{"compound": "SnAgPr", "space_group": "P6_3mc", "system": "conduction electrons", "method": "r2SCAN + spin-orbit coupling", "remark": "The undoped crystal's own electrons and holes change the coefficient by 10 μV/K or more up to 10²¹ per cm³ at 300 K, up to 10²¹ at 600 K and up to 10²¹ at 900 K, and the second set's often at heavier doping and lower temperature too. Those values hang on the overlap, and on giving electrons and holes the same relaxation time. r2SCAN can close a real gap. In the DFT code and without spin-orbit coupling, HSE06 gives these bands no gap", "thermopower S with 1e+18 carriers/cm³ at 900 K [uV/K]": -31, "thermopower S with 1e+19 carriers/cm³ at 900 K [uV/K]": -32, "thermopower S with 1e+20 carriers/cm³ at 900 K [uV/K]": -36, "thermopower S with 1e+21 carriers/cm³ at 900 K [uV/K]": -50}
{"compound": "Ba6Te2Se3S", "space_group": "C2/m", "system": "electrons", "method": "r2SCAN + spin-orbit coupling", "thermopower S with 1e+18 carriers/cm³ at 900 K [uV/K]": -638, "thermopower S with 1e+19 carriers/cm³ at 900 K [uV/K]": -440, "thermopower S with 1e+20 carriers/cm³ at 900 K [uV/K]": -246, "thermopower S with 1e+21 carriers/cm³ at 900 K [uV/K]": -85}
{"compound": "RbBiF6", "space_group": "R-3", "system": "holes", "method": "r2SCAN + spin-orbit coupling", "remark": "The holes are so heavy that they may hop rather than move in bands, which the calculation assumes", "thermopower S with 1e+18 carriers/cm³ at 900 K [uV/K]": 953, "thermopower S with 1e+19 carriers/cm³ at 900 K [uV/K]": 755, "thermopower S with 1e+20 carriers/cm³ at 900 K [uV/K]": 557, "thermopower S with 1e+21 carriers/cm³ at 900 K [uV/K]": 358}
{"compound": "VTl3S4", "space_group": "I-43m", "system": "hole transport", "method": "HSE06 + spin-orbit coupling", "thermopower S with 1e+18 carriers/cm³ at 900 K [uV/K]": 847, "thermopower S with 1e+19 carriers/cm³ at 900 K [uV/K]": 649, "thermopower S with 1e+20 carriers/cm³ at 900 K [uV/K]": 451, "thermopower S with 1e+21 carriers/cm³ at 900 K [uV/K]": 253}
{"compound": "CaBi3O6", "space_group": "R-3", "system": "holes", "method": "HSE06 + spin-orbit coupling", "thermopower S with 1e+18 carriers/cm³ at 900 K [uV/K]": 18, "thermopower S with 1e+19 carriers/cm³ at 900 K [uV/K]": 18, "thermopower S with 1e+20 carriers/cm³ at 900 K [uV/K]": 17, "thermopower S with 1e+21 carriers/cm³ at 900 K [uV/K]": 4}
{"compound": "K5AuP2", "space_group": "P63/mmc", "system": "holes", "method": "HSE06 + spin-orbit coupling", "thermopower S with 1e+18 carriers/cm³ at 900 K [uV/K]": 565, "thermopower S with 1e+19 carriers/cm³ at 900 K [uV/K]": 605, "thermopower S with 1e+20 carriers/cm³ at 900 K [uV/K]": 409, "thermopower S with 1e+21 carriers/cm³ at 900 K [uV/K]": 206}
{"compound": "IrBr3", "space_group": "C2/m", "system": "holes", "method": "r2SCAN + spin-orbit coupling", "thermopower S with 1e+18 carriers/cm³ at 900 K [uV/K]": 796, "thermopower S with 1e+19 carriers/cm³ at 900 K [uV/K]": 599, "thermopower S with 1e+20 carriers/cm³ at 900 K [uV/K]": 401, "thermopower S with 1e+21 carriers/cm³ at 900 K [uV/K]": 200}
{"compound": "VNa3OS3", "space_group": "Cmc2_1", "system": "conduction electrons", "method": "r2SCAN + spin-orbit coupling", "remark": "The electrons are so heavy that they may hop rather than move in bands, which the calculation assumes", "thermopower S with 1e+18 carriers/cm³ at 900 K [uV/K]": -812, "thermopower S with 1e+19 carriers/cm³ at 900 K [uV/K]": -613, "thermopower S with 1e+20 carriers/cm³ at 900 K [uV/K]": -415, "thermopower S with 1e+21 carriers/cm³ at 900 K [uV/K]": -214}
{"compound": "AlMgY3S7", "space_group": "P6_3", "system": "hole transport", "method": "HSE06 + spin-orbit coupling", "thermopower S with 1e+18 carriers/cm³ at 900 K [uV/K]": 679, "thermopower S with 1e+19 carriers/cm³ at 900 K [uV/K]": 481, "thermopower S with 1e+20 carriers/cm³ at 900 K [uV/K]": 287, "thermopower S with 1e+21 carriers/cm³ at 900 K [uV/K]": 113}
{"compound": "zircon-type TbPO4", "system": "conduction electrons", "method": "r2SCAN + spin-orbit coupling", "thermopower S with 1e+18 carriers/cm³ at 900 K [uV/K]": -812, "thermopower S with 1e+19 carriers/cm³ at 900 K [uV/K]": -613, "thermopower S with 1e+20 carriers/cm³ at 900 K [uV/K]": -415, "thermopower S with 1e+21 carriers/cm³ at 900 K [uV/K]": -222}
{"compound": "BiTlCs2F6", "space_group": "Fm-3m", "system": "hole transport", "method": "HSE06 + spin-orbit coupling", "thermopower S with 1e+18 carriers/cm³ at 900 K [uV/K]": 515, "thermopower S with 1e+19 carriers/cm³ at 900 K [uV/K]": 319, "thermopower S with 1e+20 carriers/cm³ at 900 K [uV/K]": 143}
{"compound": "Zn2TeSe", "space_group": "I-42d", "system": "hole transport", "method": "HSE06 + spin-orbit coupling", "thermopower S with 1e+18 carriers/cm³ at 900 K [uV/K]": 640, "thermopower S with 1e+19 carriers/cm³ at 900 K [uV/K]": 443, "thermopower S with 1e+20 carriers/cm³ at 900 K [uV/K]": 252, "thermopower S with 1e+21 carriers/cm³ at 900 K [uV/K]": 102}